Calculated properties

r2SCAN meta-GGA run on strontium rhodium carbide Sr2RhC2 in P-3m1, No. 164 finished: saturation magnetization = 0.017 T, electron spin polarisation at εF = 18 %
r2SCAN meta-GGA run on Y6C3Se2 in C2/m finished: saturation magnetization = 0.047 T, electron spin polarisation at εF = -18 %
r2SCAN+rVV10 run on TlReBr6 in C2/c finished: saturation magnetization = 0.097 T, electron spin polarisation at εF = 100 %
r2SCAN+rVV10 run on thallium silver uranium selenide Tl3AgU2Se6 in C2/m, No. 12 finished: saturation magnetization = 0.14 T, electron spin polarisation at εF = 100 %
r2SCAN+U run on CuMnPu2O8 in Cmmm finished: saturation magnetization = 0.65 T
r2SCAN meta-GGA run on La in Im-3m finished: saturation magnetization = 0.17 T, electron spin polarisation at εF = 37 %
r2SCAN meta-GGA run on gadolinium aluminum americium oxide Gd3Al4AmO12 in Pm, No. 6 finished: saturation magnetization = 0.056 T
r2SCAN+U+rVV10 run on cesium lithium manganese bromide Cs2LiMnBr6 in P-3m1, No. 164 finished: saturation magnetization = 0.15 T, electron spin polarisation at εF = 100 %